{"formula": "RbKCoH5", "sg": "Imma", "xc": "r²SCAN", "volume of the conventional unit cell [Å³]": 484.8, "number of atoms in the cell": 32}